- CrAmS₃ (space group Pnma): DFT (r2SCAN) ΔE_hull 13 meV/atom, cohesive energy Ec 4.44 eV atom⁻¹, N(EF) 0.78 per eV per atom, bare linear specific-heat coefficient γb 9.15 mJ/(mol K²), mass density 6.86 g/cm3, formation energy E_f calculated with spin–orbit coupling (SOC) -1.536 eV atom⁻¹
- Cu2Au7 (space group P-62m): DFT (r2SCAN) ΔE_hull 45 meV/atom, cohesive energy Ec 3.51 eV atom⁻¹, N(EF) 0.26 per eV per atom, bare linear specific-heat coefficient γb 5.58 mJ/(mol K²), mass density 16.91 g/cm3, formation energy E_f calculated with spin–orbit coupling (SOC) 0.008 eV atom⁻¹
- Ba₂Eu₂SbAsO (space group I4mm): r²SCAN+rVV10 ΔE_hull 6 meV/atom, cohesive energy Ec 4.48 eV atom⁻¹, N(EF) 0.12 per eV per atom, bare linear specific-heat coefficient γb 2.03 mJ/(mol K²), mass density 6.29 g/cm3, formation energy E_f calculated with spin–orbit coupling (SOC) -1.917 eV atom⁻¹
- Zr₃AlC (space group Pm-3m): DFT (r2SCAN) ΔE_hull 79 meV/atom, cohesive energy Ec 6.26 eV atom⁻¹, N(EF) 0.41 per eV per atom, bare linear specific-heat coefficient γb 4.80 mJ/(mol K²), mass density 5.63 g/cm3
- La₄RhAg₂In (space group R-3m): DFT (r2SCAN) ΔE_hull 16 meV/atom, cohesive energy Ec 4.16 eV atom⁻¹, N(EF) 0.60 per eV per atom, bare linear specific-heat coefficient γb 11.28 mJ/(mol K²), mass density 7.58 g/cm3
- CoRuTe4 (space group P21/c): DFT (r2SCAN) ΔE_hull 37 meV/atom, cohesive energy Ec 3.60 eV atom⁻¹, N(EF) 0.32 per eV per atom, bare linear specific-heat coefficient γb 4.62 mJ/(mol K²), mass density 8.40 g/cm3, formation energy E_f calculated with spin–orbit coupling (SOC) -0.236 eV atom⁻¹
- LaAu₂Zn (space group Cmcm): DFT (r2SCAN) ΔE_hull 37 meV/atom, cohesive energy Ec 3.75 eV atom⁻¹, N(EF) 0.67 per eV per atom, bare linear specific-heat coefficient γb 6.32 mJ/(mol K²), mass density 11.21 g/cm3, formation energy E_f calculated with spin–orbit coupling (SOC) -0.707 eV atom⁻¹
- Ca₄Zn (space group I4/mmm): DFT (r2SCAN) ΔE_hull 9 meV/atom, cohesive energy Ec 2.05 eV atom⁻¹, N(EF) 1.04 per eV per atom, bare linear specific-heat coefficient γb 12.25 mJ/(mol K²), mass density 2.13 g/cm3
- Ni2GaGe (space group P21): DFT (r2SCAN) ΔE_hull 61 meV/atom, cohesive energy Ec 4.28 eV atom⁻¹, N(EF) 0.42 per eV per atom, bare linear specific-heat coefficient γb 3.96 mJ/(mol K²), mass density 8.71 g/cm3
- Yb2ZnS4 (space group Pnma): DFT (r2SCAN) ΔE_hull 63 meV/atom, cohesive energy Ec 4.18 eV atom⁻¹, N(EF) 0.30 per eV per atom, bare linear specific-heat coefficient γb 4.90 mJ/(mol K²), mass density 5.51 g/cm3, formation energy E_f calculated with spin–orbit coupling (SOC) -1.736 eV atom⁻¹
- MgZrIr₂ (space group P4/mmm): DFT (r2SCAN) ΔE_hull 38 meV/atom, cohesive energy Ec 6.21 eV atom⁻¹, N(EF) 0.17 per eV per atom, bare linear specific-heat coefficient γb 1.60 mJ/(mol K²), mass density 12.78 g/cm3, formation energy E_f calculated with spin–orbit coupling (SOC) -0.779 eV atom⁻¹
- Sc2Fe5SiB2 (space group Pbam): DFT (r2SCAN) ΔE_hull 181 meV/atom, cohesive energy Ec 5.12 eV atom⁻¹, N(EF) 0.40 per eV per atom, bare linear specific-heat coefficient γb 9.3 mJ/(mol K²), mass density 6.11 g/cm3
- V₂Pd₈Ge (space group Immm): DFT (r2SCAN) ΔE_hull 62 meV/atom, cohesive energy Ec 4.47 eV atom⁻¹, N(EF) 0.67 per eV per atom, bare linear specific-heat coefficient γb 17.4 mJ/(mol K²), mass density 10.26 g/cm3
- Ca₈Ag₂In (space group Cm): DFT (r2SCAN) ΔE_hull 45 meV/atom, cohesive energy Ec 2.48 eV atom⁻¹, N(EF) 0.85 per eV per atom, bare linear specific-heat coefficient γb 21.9 mJ/(mol K²), mass density 2.99 g/cm3
- LaPtCu (space group P-6m2): DFT (r2SCAN) ΔE_hull 49 meV/atom, cohesive energy Ec 5.30 eV atom⁻¹, N(EF) 0.57 per eV per atom, bare linear specific-heat coefficient γb 4.02 mJ/(mol K²), mass density 10.18 g/cm3, formation energy E_f calculated with spin–orbit coupling (SOC) -0.776 eV atom⁻¹
- BaIrSb (space group P2₁3): r²SCAN+rVV10 ΔE_hull 83 meV/atom, cohesive energy Ec 4.96 eV atom⁻¹, N(EF) 0.23 per eV per atom, bare linear specific-heat coefficient γb 1.62 mJ/(mol K²), mass density 8.65 g/cm3, formation energy E_f calculated with spin–orbit coupling (SOC) -0.729 eV atom⁻¹